Calculated properties

Formula	Symmetry	Case	Theory	Result
Ba2MgF6	I4/mmm, no. 139	-	PBEsol	lowest Γ-point phonon frequency excluding acoustic modes (imaginary reported as negative) 74.77 cm⁻¹; ⟨ε∞⟩ 2.560; zero-frequency electronic refractive index (directional average) 1.600; ne − no -0.013
Ti3PbO	Pm-3m, no. 221	-	SevenNet-0 (machine-learned potential)	lowest Γ-point phonon frequency excluding acoustic modes (imaginary reported as negative) 123.7 cm⁻¹
D03 Fe3Ga	Fm-3m	-	LDA	lowest Γ-point phonon frequency excluding acoustic modes (imaginary reported as negative) 212.1 cm⁻¹
Co4Fe5Ni	P2/m, no. 10	-	PET-OMat-S (machine-learned potential)	lowest Γ-point phonon frequency excluding acoustic modes (imaginary reported as negative) 31.75 cm⁻¹
PdCu	C2/m	-	PBEsol	lowest Γ-point phonon frequency excluding acoustic modes (imaginary reported as negative) 87.01 cm⁻¹
InAl2SbAs2	Immm, no. 71	-	LDA	lowest Γ-point phonon frequency excluding acoustic modes (imaginary reported as negative) -104.9 cm⁻¹
rhombohedral boron nitride	-	under 3 GPa pressure	r2SCAN+rVV10	lowest Γ-point phonon frequency excluding acoustic modes (imaginary reported as negative) 747.4 cm⁻¹
BaSrZn4In2Ga2	Amm2, no. 38	-	PBEsol	lowest Γ-point phonon frequency excluding acoustic modes (imaginary reported as negative) 11.84 cm⁻¹
F	Fmmm	at 1 GPa	rVV10	lowest Γ-point phonon frequency excluding acoustic modes (imaginary reported as negative) -54.74 cm⁻¹
MnFe2Co	R-3m, no. 166	-	r²SCAN	lowest Γ-point phonon frequency excluding acoustic modes (imaginary reported as negative) 96.34 cm⁻¹
Ti2In	Cmcm, no. 63	ε_biax = -2.25% in the (001) plane	r²SCAN	lowest Γ-point phonon frequency excluding acoustic modes (imaginary reported as negative) 20.34 cm⁻¹
MgHfRuPt	F-43m, no. 216	-	PET-MAD-S 1.6 (machine-learned potential)	lowest Γ-point phonon frequency excluding acoustic modes (imaginary reported as negative) 145.7 cm⁻¹